When monoclinic Ti2VO4 (C2/m) (temperature: 300, grain: 50) is calculated with r2SCAN+U (remark: without scattering by spins), the lattice thermal conductivity in its best direction at 300 K by the Boltzmann equation in r2SCAN+U is 22.57 W/(m K), the mean lattice thermal conductivity with one isotope of each element at 300 K by the Boltzmann equation in r2SCAN+U is 19.21 W/(m K), the lattice thermal conductivity along a at 300 K by the Boltzmann equation in r2SCAN+U is 13.62 W/(m K), the lattice thermal conductivity along b at 300 K by the Boltzmann equation in r2SCAN+U is 20.79 W/(m K) and the lattice thermal conductivity along c at 300 K by the Boltzmann equation in r2SCAN+U is 22.22 W/(m K).